Crystal	Symmetry	System	Theory	Remark	Result
6H-BaTcO3	-	-	r²SCAN	-	shear modulus 74.2 GPa; Young's modulus 189 GPa; Poisson ratio 0.28; density 6.94 g/cm³; hydrostatic bulk modulus 141 GPa; universal anisotropy index 0.04
Nb4W2Ta3	P-3m1	-	r²SCAN	-	energy of formation -0.01 eV per atom
PbS2 (lead(IV) sulfide)	No. 164	-	r²SCAN+rVV10	-	volume 24.3 Å³ per atom
Zn2SnSiN4	I-4	at 300 K	r²SCAN	-	cubic forces at classical thermal displacements percent of harmonic 14; four phonon percent of heat carrying phonons scattering 5; tunnelling percent of conductivity 0.00
SrFe3O(PO4)3	No. 11	T/K = 300	r²SCAN+U	-	median speed (heat carriers along the worst direction) 1.7 km/s; median lifetime (heat carriers along the worst direction) 7.0 ps
C9H7BrCuN3O2	No. 2	-	r²SCAN+rVV10	-	bulk over shear modulus 2.44; longitudinal sound speed 3.85 km/s; transverse sound speed 1.98 km/s; mean sound speed 2.22 km/s; Debye temperature 305 K; minimum lattice thermal conductivity 0.93 W/(m K)
Cs3Mg2PuBr9	No. 164	-	r²SCAN+rVV10	-	magnetisation 0.14 T; spin polarisation at Fermi level 90 %
TaIr3Si2	No. 123	-	LDA	-	density of states within about 0.4 eV of the Fermi level 0.488 states/eV per atom
SrMn2(PO4)2	No. 2	-	r²SCAN+U	-	electrons per atom (filled shells, Mn 3d) 5.2; band centre from the valence band top (filled shells, Mn 3d) -2.29 eV; electrons per atom (filled shells, P 3p) 1.0; band centre from the valence band top (filled shells, P 3p) -6.03 eV; electrons per atom (filled shells, O 2p) 5.1; band centre from the valence band top (filled shells, O 2p) -3.83 eV
SrCaF4	No. 141	-	r²SCAN shifted to the HSE06 gap	-	onset of direct absorption at 1 per μm 9.36 eV; calculated onset above band gap 0.19 eV; onset of direct absorption at 10 per μm 9.87 eV; direct absorption at 589 nm 0.00 per μm; efficiency of an ideal solar cell 0.5 μm thick by direct absorption 0.0 %
SrCuZn2F8	No. 65	-	r²SCAN	-	energy of formation -2.73 eV per atom
Cu2ZnSnSeTe3	No. 8	-	MACE-MPA-0 (machine-learned potential)	-	lowest optical phonon at the zone centre (negative if imaginary) 49.90 cm⁻¹
Ga2Te3	Cc	Zn on Ga's site, site 4a at 0 0.09 0, in the growth that favours it most	r²SCAN+rVV10 with HSE06 band edges	-	formation energy with Fermi level at valence band top (charge 0) 0.77 eV; formation energy with Fermi level at valence band top (charge -1) 0.79 eV
Ac2MgHfS6	No. 14	-	r²SCAN	-	volume 23.8 Å³ per atom
Au6Zn7	No. 166	-	r²SCAN	-	reflectance (450 nm) 72 %; reflectance (550 nm) 72 %; reflectance (633 nm) 74 %; reflectance (650 nm) 74 %
Ta3Nb	No. 123	-	r²SCAN	-	bulk modulus 196 GPa
amorphous ZnO-Ga2O3-In2O3 (molar ratio 73.4:20.9:5.7)	-	-	r²SCAN	a learned potential made the glass	static dielectric constant 12.646
Li2Mn(SO4)2·2H2O	P21/c	-	r²SCAN+U+rVV10	-	energy above hull 9 meV/atom; density 2.62 g/cm³
SrCaZnSbAs	No. 36	-	r²SCAN+rVV10 shifted to the HSE06 gap	-	refractive index at 589 nm (along a) 3.61; refractive index at 589 nm (along b) 3.59; refractive index at 589 nm (along c) 3.71
Ba2Zn2Si	No. 12	-	r²SCAN	-	bulk modulus 31 GPa
HgCdS2	P3m1	-	r²SCAN+rVV10 and r²SCAN	signs depend on the cell's orientation	piezoelectric stress coefficient (e15) -0.31 C/m²; piezoelectric stress coefficient (e22) 0.07 C/m²; piezoelectric stress coefficient (e31) -0.34 C/m²; piezoelectric stress coefficient (e33) 0.58 C/m²
CaIn2P2 (10-10)/SrTiO3 (110) interface	-	-	r²SCAN+rVV10	-	work of separation 0.625 J/m²; shortest distance across 2.18 Å; interface dipole -0.238 eV
Ba2V2Te2O11	No. 11	(001) slab, O-terminated, with V, 2 O, O, BaO and 2 Te beneath, from the bulk band edges	HSE06	-	surface ionization energy 8.79 eV
YHfCu10	No. 47	-	r²SCAN	-	electrons per atom (filled shells, Y 4d) 2.3; band centre from the Fermi level (filled shells, Y 4d) -2.82 eV; electrons per atom (filled shells, Hf 5d) 3.1; band centre from the Fermi level (filled shells, Hf 5d) -2.66 eV; electrons per atom (filled shells, Cu 3d) 9.7; band centre from the Fermi level (filled shells, Cu 3d) -3.30 eV
MgHgZn2S4	No. 156	-	PET-OMat-S (machine-learned potential)	-	elastic constant C44 19.80 GPa; Poisson's ratio (Hill average) 0.326; longitudinal speed of sound in a polycrystal 4.486 km/s; transverse speed of sound in a polycrystal 2.277 km/s; elastic Debye temperature 269.1 K
PdS2O7 (palladium(II) disulfate)	No. 14	(12-1) slab, terminated by a half layer of O, with 2 O, a half layer of O and SO2 beneath	r²SCAN	-	moment within spheres of topmost atoms (Pd) 1.34 μB
Rb2Cu3CrF12	C2/m	-	HSE06	-	calculated gap of one spin 4.88 eV
ScPt2Ga7	No. 139	(110) plane strained biaxially by +1.2%	r²SCAN	-	strain normal to the (110) plane -1.332 %
SrMn2PtTe6	No. 1	-	r²SCAN	-	volume 31.5 Å³ per atom
TlSbTe2 (thallium antimony telluride)	No. 166	-	r²SCAN+rVV10	-	field gradient Vzz (Tl) -5.07 ×10²¹ V/m²; field gradient's asymmetry (Tl) 0.00; field gradient Vzz (Sb) -0.89 ×10²¹ V/m²; field gradient's asymmetry (Sb) 0.00; quadrupole coupling size (Sb) 11.7 MHz; highest NQR line (Sb) 3.52 MHz
BiSe2 (bismuth diselenide)	No. 12	holes	HSE06 + SOC	-	highest power factor over relaxation time (300 K) 11 ×10¹⁰ W/(m K² s); highest power factor over relaxation time (600 K) 31 ×10¹⁰ W/(m K² s); highest power factor over relaxation time (900 K) 50 ×10¹⁰ W/(m K² s)
Ag2Cr2AsS6	No. 12	-	r²SCAN and PBEsol+U	-	highest polar longitudinal frequency 396 cm-1